We ran DFT-r2SCAN on Nb5Si3 (I4/mcm) and found that its energy of formation is -0.69 eV per atom. Experiment gives Nb5Si3 (I4/mcm) a formation enthalpy of -116 kcal/mol, or -0.6288 eV/atom (298 K).

We ran r2SCAN+rVV10 on Ti2P4O13S (P1) and found that its net moment is 0.00 μB per atom.

When AgCuGeF6 (P-31c) is calculated with DFT-r2SCAN, the interband onset is 6.51 eV, the sunlight absorbed by an opaque piece is 95 %, the daylight through a 10 nm film is 97 %, the width of hyperbolic range is 0.00 eV and the mean interband ε2 from 800 to 2500 nm is 0.41.

We ran PET-OMat-S (machine-learned potential) on VZnAl2 (No. 119) and found that its energy of formation is -0.18 eV per atom.

We ran r2SCAN+rVV10 on Cs2Cu2NpSe4 (No. 12) and found that its electron mass (along b) is 3.0 m_e and its electron mass (at 8° from the normal to the bc plane) is 17 m_e.

We ran DFT-r2SCAN on Ni2PdCuN (No. 123) and found that its energy of formation is 0.00 eV per atom.

When Zn2NiIrO6 (P21/c) is calculated with r2SCAN+U, the mean electron mass is 3.60 electron masses.

When Ag2ZrTe3 (No. 11) is calculated with r2SCAN+rVV10, the mean Bader charge (Ag) is 0.00 e, the mean Bader charge (Zr) is 1.71 e and the mean Bader charge (Te) is -0.57 e.